Computed values

We ran r2SCAN on tetragonal Y4Ag3Al [P4/mmm] and found that its superconducting gap is 0.069 meV, its London penetration depth is 64 nm, its coherence length is 900 nm, its Sommerfeld coefficient with phonon enhancement is 18 mJ/(K² mol of formula units), its states of both spins at Fermi level is 0.66 per eV per atom and its plasma energy is 3.7 eV. When CaAl4 [I4/mmm] is calculated with r2SCAN, the superconducting gap is 0.052 meV, the London penetration depth is 50 nm, the coherence length is 2300 nm, the Sommerfeld coefficient with phonon enhancement is 4.6 mJ/(K² mol of formula units), the states of both spins at Fermi level is 0.27 per eV per atom and the plasma energy is 4.7 eV.